DFT results

columbite-type zinc metavanadate, O-site F (F_O), on the 8d position, fractional coordinates 0.25, 0.36, 0.4 by DFT-HSE06 (remark: further charges may be stable) => transition level above valence band (+1/0) 2.31 eV, transition level below conduction band (+1/0) 1.20 eV
BiITe/InSe heterobilayer by r2SCAN+rVV10 with HSE06 band edges => electron barrier from the lower sheet into the upper -0.564 eV
Sc2Mg2Ir4B in I4/mmm, Mössbauer signal from 193Ir nuclei by DFT-r2SCAN => isomer shift against Ir metal (Ir) 0.56 mm/s
AgCuCdSiTe4(103) surface in I-4, outermost layer Te, subsurface Si and, on the other side, outermost layer Ag, subsurface Te by r2SCAN+rVV10 => mean surface energy 0.47 J/m², mean tensile surface stress averaged over directions 0.6 N/m
KBi(IO3)3(OH) in P-1 by DFT-r2SCAN => energy above hull 11 meV/atom, cohesive energy 3.12 eV/atom, density 5.27 g/cm³, formation energy with spin-orbit coupling -0.719 eV/atom
Sr2NiNbO6 in I4/m by r2SCAN+U => site moments (Ni) 1.11 μB
Sr2Cu3O4Br2 in I4/mmm by DFT-r2SCAN => shear modulus 30.4 GPa, Young's modulus 78.5 GPa, Poisson ratio 0.29, density 4.86 g/cm³, hydrostatic bulk modulus 44.8 GPa, universal anisotropy index 3.1
W3MoSe8 in P-6m2 by DFT-r2SCAN => band edge's slope at 300 K (valence edge at a fixed lattice) 0.01 meV/K, band edge's zero point shift (valence edge at a fixed lattice) 3 meV, band edge's shift at 300 K (valence edge at a fixed lattice) 4 meV
MgMnB2O5 in P-1 by DFT-r2SCAN => energy of formation -2.6 eV per atom
NbZr2 in P6/mmm by PBEsol+DMFT => largest lasting moment of a d shell in the paramagnet 0.259 μB, largest instantaneous moment of a d shell 1.789 μB, mass enhancement of the quasiparticles 1.108
SrGe2O5 in P-1 by DFT-r2SCAN => mean electron mass 0.36 electron masses
NpSe2I12 in R-3m by r2SCAN+rVV10 => mean Bader charge (Np) 1.90 e, mean Bader charge (Se) 0.06 e, mean Bader charge (I) -0.17 e
Sc2PtCu2AuAl2 in P-4m2 by DFT-r2SCAN => reflectance (450 nm) 34 %, reflectance (550 nm) 48 %, reflectance (633 nm) 62 %, reflectance (650 nm) 64 %
thulium dititanate (Tm2Ti2O7) in Fd-3m, Tm vacancy (V_Tm), growth conditions most conducive to defect formation by r2SCAN with HSE06 band edges (remark: further charges may be stable) => formation energy with Fermi level at valence band top (charge +3) 1.62 eV, formation energy with Fermi level at valence band top (charge +2) 2.50 eV, formation energy with Fermi level at valence band top (charge +1) 3.52 eV, formation energy with Fermi level at valence band top (charge 0) 4.48 eV, formation energy with Fermi level at valence band top (charge -1) 5.63 eV, formation energy with Fermi level at valence band top (charge -3) 7.30 eV
SrSnF6 in R-3m by DFT-PBEsol => energy of formation -3.0 eV per atom
CsGdSiS4 in P2_12_12_1 by r2SCAN+rVV10 => nearest neighbours (Si–S) 2.10 Å, nearest neighbours (Gd–S) 2.79 Å, nearest neighbours (Cs–S) 3.42 Å
CeOs2Si2 in I4/mmm by DFT-r2SCAN => elastic constant (C11) 275 GPa, elastic constant (C12) 114 GPa, elastic constant (C13) 98.3 GPa, elastic constant (C33) 224 GPa, elastic constant (C44) 92.3 GPa, elastic constant (C66) 126 GPa
Li3CeBi2 in P-3m1, +1.5% biaxial strain parallel to (10-10) by TASK => net moment 0.2 μB per atom
Pnna GeAsSe(001) on P-4m2 HgCdTe2(100) [zincblende (110)] by r2SCAN+rVV10 => work of separation 0.18 J/m², shortest distance across 3.46 Å, interface dipole 0.01 eV
VRu3Ga2 in P4/mmm by DFT-r2SCAN => reflectance (450 nm) 60 %, reflectance (550 nm) 59 %, reflectance (633 nm) 57 %, reflectance (650 nm) 56 %
Zn2InGa6 in P4/mmm by DFT-r2SCAN => quadrupole coupling size (In) 118 MHz, highest NQR line (In) 19.7 MHz
Ni5Al3 in Cmmm by DFT-r2SCAN => reflectance (450 nm) 45 %, reflectance (550 nm) 60 %, reflectance (633 nm) 64 %, reflectance (650 nm) 64 %
Sr2MgNiIn6 in P-3m1 by DFT-r2SCAN => states at the Fermi level per eV per atom of its element (Sr 4d) 0.47, states at the Fermi level per eV per atom of its element (Ni 3d) 0.49, states at the Fermi level per eV per atom of its element (In 5s) 0.075, states at the Fermi level per eV per atom of its element (In 5p) 0.40
lanthanum metal (La) in P6/mmm by DFT-r2SCAN (remark: metallic, and in good metals electrons carry most of the heat) => bulk over shear modulus 3.49, longitudinal sound speed 2.42 km/s, transverse sound speed 1.10 km/s, mean sound speed 1.24 km/s, Debye temperature 111 K, minimum lattice thermal conductivity 0.23 W/(m K) [experiment: La (P63/mmc): longitudinal speed of sound 2.69 km/s, transverse speed of sound 1.5 km/s; La (α, P63/mmc): Debye temperature 149 K (from elastic constants, sound velocity)]
Fe2VTe3 in P2_1/m by r2SCAN+rVV10 => states at Fermi level with spin-orbit coupling 0.17 per eV per atom
CrTiS4 in C2/m by r2SCAN+rVV10 => magnetisation 0.23 T, spin polarisation at Fermi level 63 %
Cu5Ge2 in Cmcm by DFT-r2SCAN => elastic constant (C11) 155 GPa, elastic constant (C12) 106 GPa, elastic constant (C13) 103 GPa, elastic constant (C22) 216 GPa, elastic constant (C23) 108 GPa, elastic constant (C33) 154 GPa
Cu2Ag3 in C2/m by DFT-r2SCAN => mean Bader basin volume (Cu) 12.1 Å³, mean Bader basin volume (Ag) 16.9 Å³
Nb5Se4(100)/Ni(110) interface by r2SCAN+rVV10 => work of separation 1.26 J/m², shortest distance across 2.24 Å, contact potential -0.245 eV
La2NiZnC in P4/mmm by DFT-r2SCAN => mean Bader charge (La) 1.36 e, mean Bader charge (Ni) -0.23 e, mean Bader charge (Zn) -1.05 e, mean Bader charge (C) -1.44 e
bismuthyl fluoride (BiOF) in Pnma by r2SCAN+rVV10 => mean electron mass 0.93 electron masses
zinc-blende ZnSe in F-43m, Cr on Zn's site by DFT-HSE06 => zero phonon line (electron capture at charge +1) 1.89 eV, relaxation energy (electron capture at charge +1) 0.36 eV, mean phonon energy (electron capture at charge +1) 23 meV, lower bound on the Huang Rhys factor (electron capture at charge +1) 15.3, classical barrier to nonradiative capture (electron capture at charge +1) 1.63 eV, emission peak if radiative (electron capture at charge +1) 1.53 eV